At the PET-MAD-S 1.6 (machine-learned potential) level, zinc-blende AlP (F-43m) shows a cell volume of 164.2 Å³ and a number of formula units Z of 4.
According to SG4, Ge2BiInTe5 (Cm) has a cell volume of 531.3 Å³ and a number of formula units Z of 2.
According to r2SCAN meta-GGA, BaSrTe2 (R3m) has a cell volume (hexagonal axes) of 490.8 Å³ and a number of formula units Z of 3.
At the DFT (PBE) level, ordered Si0.25Ge0.75 (P3m1) shows a cell volume (4 atoms) of 91.81 Å³ and a volume per atom of 22.95 Å³.
According to PET-OMAD-S (machine-learned potential), ScTaP2 (P4/mmm) has a cell volume of 65.93 Å³ and a number of atoms in the cell of 4.
According to r2SCAN meta-GGA, MgZnNiPtS4 (P42nm) has a cell volume (32 atoms) of 621.8 Å³.
At the r²SCAN+D4 level, C6H5FN2 (P-1) shows a cell volume (Z = 2) of 282.9 Å³.
According to HSE06 hybrid DFT, SnTa2O6 (C2/c) has a cell volume of 467.7 Å³ and a number of formula units Z of 4.
According to r2SCAN meta-GGA, tetragonal Cu2S has a cell volume (Z = 4) of 174.4 Å³ and a volume per atom of 14.53 Å³.
According to r2SCAN meta-GGA, wurtzite InAs (P6_3mc) has a cell volume of 114.0 Å³ and a number of formula units Z of 2.
At the r2SCAN meta-GGA level, K2ThP2 (P-3m1) shows a cell volume of 151.8 Å³ and a number of formula units Z of 1.
At the r2SCAN meta-GGA level, YbGaAl (P63mc) shows a cell volume (Z = 2) of 122.6 Å³ and a volume per atom of 20.44 Å³.
According to r2SCAN meta-GGA, YO2 (P4_2/mnm) has a cell volume of 94.03 Å³ and a number of formula units Z of 2.
According to r2SCAN meta-GGA, LiScS2 (P4/mmm) has a cell volume of 69.68 Å³ and a number of atoms in the cell of 4.
At the DFT-LDA level, MoNi3 (Pmmn) shows a cell volume (Z = 2) of 89.30 Å³.
At the DFT (PBE) level, SnMoN2Br2 (P-6m2) shows a cell volume of 132.4 Å³ and a number of atoms in the cell of 6.